r2SCAN predicts that the YPtP (0001) surface (space group P-6m2, hexagonal) (outermost layer a half-occupied layer of Y, subsurface PtP) has a shift of the outer Y atoms toward the vacuum, relative to the slab midplane of -0.42 Å.

r2SCAN gives the YNiSn (001) surface (space group Pnma, orthorhombic) (outermost layer Y, subsurface NiSn) a shift of the outer Y atoms toward the vacuum, relative to the slab midplane of -0.30 Å.

r2SCAN+rVV10 gives the Ga4SnSb2Se (110) surface (space group I-42m, tetragonal) (outermost layer a half-occupied layer of Ga2Sb2, subsurface Ga2SnSe) a shift of the outer Ga atoms toward the vacuum, relative to the slab midplane of -0.80 Å and a shift of the outer Sb atoms toward the vacuum, relative to the slab midplane of -0.27 Å.

r2SCAN predicts that the Co3Al2Si (100) surface (space group P4/mmm, tetragonal) (outermost layer a half-occupied layer of Al2Si, subsurface 3 Co) has a shift of the outer Al atoms toward the vacuum, relative to the slab midplane of -0.14 Å and a shift of the outer Si atoms toward the vacuum, relative to the slab midplane of -0.29 Å.

r2SCAN gives the (-111) surface of Li4TeO5 (space group P-1) (ending in Li over Li and O) a shift of the outer Li atoms toward the vacuum, relative to the slab midplane of -0.15 Å.

r2SCAN+rVV10 gives the RbGdTe4 (001) surface (space group P4/nbm, tetragonal) (outermost layer a half-occupied layer of Rb, subsurface 2 Te) (remark: The ionisation energy lies outside the usual range, so it may be wrong) a shift of the outer Rb atoms toward the vacuum, relative to the slab midplane of -0.28 Å.

r2SCAN gives the CoSi2 (201) surface (space group Cmce, orthorhombic) (outermost layer Si, subsurface Co2Si2) a shift of the outer Si atoms toward the vacuum, relative to the slab midplane of -0.17 Å.

r2SCAN+U+rVV10 predicts that the C8H16Mn3N6O16 (011) surface (space group P-1, triclinic) (outermost layer H, subsurface H, OH, OH, OH, ONH, CO and C3H) has a shift of the outer H atoms toward the vacuum, relative to the slab midplane of 0.15 Å.

r2SCAN+rVV10 gives the BaCu (0001) surface (space group P63/mmc, hexagonal) (outermost layer Ba, subsurface 2 Cu) a shift of the outer Ba atoms toward the vacuum, relative to the slab midplane of 0.01 Å.

r2SCAN gives the YAsP4 (010) surface (space group P21/m, monoclinic) (outermost layer a half-occupied layer of YAs, subsurface P) a shift of the outer As atoms toward the vacuum, relative to the slab midplane of 0.35 Å and a shift of the outer Y atoms toward the vacuum, relative to the slab midplane of -0.57 Å.

r2SCAN gives the (110) surface of Ca2Pd2Ga (space group C2/c) (ending in Ca over Pd) a shift of the outer Ca atoms toward the vacuum, relative to the slab midplane of -0.19 Å.

r2SCAN gives the LaFe2AsN (100) surface (space group Cmcm, orthorhombic) (outermost layer LaFe2AsN, subsurface LaFe2AsN) a shift of the outer As atoms toward the vacuum, relative to the slab midplane of 0.18 Å, a shift of the outer Fe atoms toward the vacuum, relative to the slab midplane of -0.20 Å, a shift of the outer N atoms toward the vacuum, relative to the slab midplane of -0.27 Å and a shift of the outer La atoms toward the vacuum, relative to the slab midplane of -0.12 Å.

r2SCAN predicts that the Tm3Al2 (100) surface (space group P42/mnm, tetragonal) (outermost layer a half-occupied layer of Tm, subsurface 2 Al) has a shift of the outer Tm atoms toward the vacuum, relative to the slab midplane of -0.26 Å.

r2SCAN predicts that the La2Mg4IrPd (010) surface (space group Amm2, orthorhombic) (outermost layer La2Mg4IrPd, subsurface La2Mg4IrPd) has a shift of the outer La atoms toward the vacuum, relative to the slab midplane of -0.10 Å, a shift of the outer Pd atoms toward the vacuum, relative to the slab midplane of -0.20 Å and a shift of the outer Ir atoms toward the vacuum, relative to the slab midplane of -0.33 Å.

r2SCAN predicts that the (100) surface of AgGeNbO5 (space group C2/c) (ending in O over O and AgGeNbO) has a shift of the outer O atoms toward the vacuum, relative to the slab midplane of 0.41 Å.